1. KBa₄Au₅ [Cmcm]: GGA-PBE unit cell volume (40 atoms) 1368 Å³
2. LiMn5Cl12 [C2/m]: r2SCAN+U+rVV10 unit cell volume (Z = 2) 803.9 Å³